| crystal | symmetry | method | result |
|---|---|---|---|
| Ba8Pt3Pd2 | C2/m | PET-OMAD-S (machine-learned potential) | cell volume (Z = 2) 1011 Å³ |
| cubic Gd3InO6 | Ia-3, cubic | r2SCAN+rVV10 | unit cell volume (80 atoms) 1198 Å³ |
| LaNiZn4 | P-6m2 | DFT-r2SCAN | volume of the conventional unit cell 101.7 Å³; number of atoms in the cell 6; volume per atom 16.94 Å³ |
| hexagonal Zr3PtAl3Ge2 | P-62m, hexagonal | DFT-r2SCAN | unit-cell volume (9 atoms) 158.2 Å³ |